DFT results

Crystal  Symmetry  Functional  Remark  Result
Zn3As2  No. 137  AM05  -  unit-cell volume 798.4 Å³; number of formula units Z 8
VNbCSn  P-3m1  r²SCAN+SOC  -  unit-cell volume (8 atoms) 117.9 Å³
CaY2Ag2Au  No. 107  optB88-vdW  -  unit-cell volume (24 atoms) 563.5 Å³
RhPdZnGa  Cmm2  optPBE-vdW  -  unit-cell volume (8 atoms) 115.0 Å³
MoRh2Zn  No. 123  PET-OMAD-S (machine-learned potential)  -  unit-cell volume (4 atoms) 54.93 Å³; volume per atom 13.73 Å³
Au3VSSe3  R3m  HSE06 hybrid DFT  -  unit-cell volume (hexagonal axes, 24 atoms) 649.5 Å³
CdZn3S3Se  No. 156  PET-OMat-S (machine-learned potential)  -  unit-cell volume 179.9 Å³; number of formula units Z 1
VFe3Ni12  No. 123  r2SCAN meta-GGA  -  unit-cell volume (16 atoms) 173.8 Å³; volume per atom 10.86 Å³
PdAl2  No. 225  HSE06 hybrid DFT  -  unit-cell volume 205.6 Å³; number of atoms in the cell 12; volume per atom 17.14 Å³
Y2LaSi6  P6/mmm  r2SCAN meta-GGA  -  unit-cell volume (Z = 1) 179.5 Å³
Pb7CuTi15NbO40  No. 8  r²SCANh  -  unit-cell volume 1756 Å³; number of formula units Z 2; volume per atom 13.72 Å³
ZnZr6Sn  P-6m2  r2SCAN meta-GGA  -  unit-cell volume (Z = 1) 172.4 Å³
MnNi14As  P4/mmm  r2SCAN meta-GGA  -  unit-cell volume (16 atoms) 173.9 Å³
Li2SnGeSe2S2  No. 42  AM05  -  unit-cell volume 701.4 Å³; number of formula units Z 4
MnS  No. 136  PET-OMat-S (machine-learned potential)  not the ground state  unit-cell volume (8 atoms) 189.1 Å³
ZrNb2N  No. 129  DFT (PBEsol)  -  unit-cell volume 119.9 Å³; number of atoms in the cell 8
MgCdSn2P2As2  No. 1  PET-OMat-S (machine-learned potential)  -  unit-cell volume 219.1 Å³; number of atoms in the cell 8
CuAgGe2N2O2  No. 6  r2SCAN meta-GGA  -  unit-cell volume (8 atoms) 111.6 Å³; volume per atom 13.95 Å³
Nb5CN4  No. 166  DFT (PBEsol)  -  unit-cell volume (hexagonal axes) 318.3 Å³; number of formula units Z 3; volume per atom 10.61 Å³
Ca2ZnO3  No. 36  PET-OMat-S (machine-learned potential)  -  unit-cell volume (24 atoms) 364.4 Å³
InFeO3  No. 221  SevenNet-0 (machine-learned potential)  -  unit-cell volume 56.95 Å³; number of formula units Z 1; volume per atom 11.39 Å³
full-Heusler Ba2AuSb  -  PET-OMat-S (machine-learned potential)  -  unit-cell volume 579.6 Å³; number of formula units Z 4
AgCu5Pt6O12  P2/m  r2SCAN meta-GGA  -  unit-cell volume (Z = 1) 290.6 Å³
CaMg5As4  P-3m1  DFT (PBEsol)  -  unit-cell volume 219.4 Å³; number of formula units Z 1
Hf3NbCN3  Pm-3m  AM05  -  unit-cell volume 91.23 Å³; number of atoms in the cell 8; volume per atom 11.40 Å³
Ni2AlSi2  No. 164  HSE06 hybrid DFT  -  unit-cell volume 62.41 Å³; number of formula units Z 1
Cd3ZnO4  No. 160  DFT (PBEsol)  -  unit-cell volume (hexagonal axes) 358.5 Å³; number of formula units Z 3
Mn2CuBe3  P63/mmc  r2SCAN meta-GGA  -  unit-cell volume (Z = 2) 122.0 Å³
La3Y3Zn3Mg2Al  No. 44  MACE-MPA-0 (machine-learned potential)  -  unit-cell volume 632.9 Å³; number of atoms in the cell 24
CdHg2Te3  No. 164  DFT (PBEsol)  -  unit-cell volume (Z = 1) 162.4 Å³; volume per atom 27.07 Å³
Ba2Pt2H  Immm  r2SCAN meta-GGA  -  unit-cell volume 278.1 Å³; number of formula units Z 2; volume per atom 27.81 Å³
In2AsBi  No. 122  PET-MAD-S 1.6 (machine-learned potential)  -  unit-cell volume 527.2 Å³; number of atoms in the cell 16